| compound | symmetry | method | remark | result |
|---|---|---|---|---|
| iridium niobium sulfide (IrNb₄S₈) | P6₃/mmc | r2SCAN | - | unscreened Drude plasma energy 1.73 eV; minimum unscreened plasma energy over polarizations 1.64 eV; lowest plasmon energy 22.01 eV; solar energy absorption of an opaque layer 61 %; daylight transmittance of a 10 nm film 34 %; width of the energy range where the principal components of Re ε differ in sign 0.00 eV |
| amorphous Si–B–O–N (30.9 at.% Si, 6.8 at.% B, 43 at.% O and 19.3 at.% N) | - | r2SCAN+rVV10 | a learned potential made the glass | vibrational specific heat (harmonic, T = 500 K) 1.00 J g⁻¹ K⁻¹; vibrational specific heat (harmonic, T = 600 K) 1.08 J g⁻¹ K⁻¹ |